DFT results

Within r²SCAN, hexagonal La5Pb3 in P63/mcm, hexagonal is found to have a G-modulus of 25 GPa and a tensile modulus of 63 GPa.